DFT results

Calculations on Cl on F's site in α-AlF3 [R-3c] with r2SCAN with HSE06 band edges yield an emission width at 300 K (electron capture at charge +1) of 0.85 eV.

With r2SCAN with HSE06 band edges, we obtain for Ba on La's site in Ba4La3F17 [P1] (site 1a at 0.34 0.21 0.91) (remark: further charges may be stable; Its formation energy is below zero at every Fermi level, so either the crystal takes up this defect in bulk, or a competing phase that would limit it isn't listed) an emission width at 300 K (electron capture at charge 0) of 0.97 eV.